{"formula": "CeIr₃B₂", "sg": "P6/mmm, #191", "xc": "r2SCAN", "nearest neighbours (Ir–B) [Å]": 2.21, "nearest neighbours (Ce–Ce) [Å]": 3.05}
{"formula": "K₂BaS₁₂O₁₂", "sg": "P2/c, #13", "xc": "r2SCAN", "nearest neighbours (S–O) [Å]": 1.45, "nearest neighbours (S–S) [Å]": 2.04, "nearest neighbours (K–O) [Å]": 2.70, "nearest neighbours (Ba–O) [Å]": 2.72}
{"formula": "BaPb₃I₈", "sg": "R3̄m, #166", "xc": "r2SCAN+rVV10", "nearest neighbours (Pb–I) [Å]": 3.26, "nearest neighbours (Ba–I) [Å]": 3.39}
{"formula": "Na₂PuAgSb₂", "sg": "Pmc2₁, #26", "xc": "r2SCAN+rVV10", "nearest neighbours (Ag–Sb) [Å]": 2.79, "nearest neighbours (Na–Sb) [Å]": 3.03, "nearest neighbours (Pu–Sb) [Å]": 3.11}
{"formula": "La4Pt2In", "sg": "Pbam", "xc": "r2SCAN", "nearest neighbours (La–Pt) [Å]": 2.90, "nearest neighbours (La–In) [Å]": 3.25}
{"formula": "Ca₄Ni₂Zn₃", "sg": "C2/m, #12", "xc": "r2SCAN", "nearest neighbours (Ni–Zn) [Å]": 2.45, "nearest neighbours (Ca–Ni) [Å]": 2.77}
{"formula": "YTa₃N₆", "sg": "P2₁/m, #11", "xc": "r2SCAN", "nearest neighbours (Ta–N) [Å]": 2.00, "nearest neighbours (Y–N) [Å]": 2.40}
{"formula": "Gd₃Ni₆Si₂", "sg": "Im3̄m, #229", "xc": "r2SCAN", "nearest neighbours (Ni–Si) [Å]": 2.40, "nearest neighbours (Gd–Ni) [Å]": 2.82}
{"formula": "CaCu₂Ga₂", "sg": "I4/mmm, #139", "xc": "r2SCAN", "nearest neighbours (Cu–Cu) [Å]": 2.44, "nearest neighbours (Cu–Ga) [Å]": 2.47, "nearest neighbours (Ca–Cu) [Å]": 3.15}
{"formula": "InPuBr4", "sg": "C2/c", "xc": "r2SCAN+U", "nearest neighbours (Pu–Br) [Å]": 2.83, "nearest neighbours (In–Br) [Å]": 3.22}
{"formula": "ScMgCoPt", "sg": "F4̄3m, #216", "xc": "r2SCAN", "nearest neighbours (Mg–Co) [Å]": 2.74, "nearest neighbours (Sc–Pt) [Å]": 2.74}
{"formula": "CuTi₆N₄", "sg": "Cmcm, #63", "xc": "r2SCAN", "nearest neighbours (Ti–N) [Å]": 2.02, "nearest neighbours (Cu–Ti) [Å]": 2.48}
{"formula": "CoRh3", "sg": "Imm2", "xc": "r2SCAN", "nearest neighbours (Rh–Rh) [Å]": 2.61, "nearest neighbours (Co–Rh) [Å]": 2.62}
{"formula": "CsSr₂AtO₆", "sg": "R3, #146", "xc": "r2SCAN", "nearest neighbours (At–O) [Å]": 2.01, "nearest neighbours (Sr–O) [Å]": 2.42, "nearest neighbours (Cs–O) [Å]": 2.82}
{"formula": "C₂H₇Cl₂MnNO₂", "sg": "C2/c, #15", "xc": "r2SCAN+U+rVV10", "nearest neighbours (N–H) [Å]": 1.02, "nearest neighbours (H–C) [Å]": 1.09, "nearest neighbours (C–O) [Å]": 1.26, "nearest neighbours (Mn–O) [Å]": 2.13, "nearest neighbours (H–Cl) [Å]": 2.24, "nearest neighbours (Mn–Cl) [Å]": 2.51}
{"formula": "AuTiS2", "sg": "R-3m", "xc": "r2SCAN", "nearest neighbours (Au–S) [Å]": 2.33, "nearest neighbours (Ti–S) [Å]": 2.43}